Calculated properties

| Crystal | Space group | Functional | Result |
|---|---|---|---|
| AgMgSiTe3 | C2/m | r2SCAN+rVV10 | volume of the unit cell 701.8 Å³; number of atoms in the cell 24; volume per atom 29.24 Å³ |
| BiAs | R3m | PBEsol | conventional cell volume (hexagonal axes, 6 atoms) 163.2 Å³ |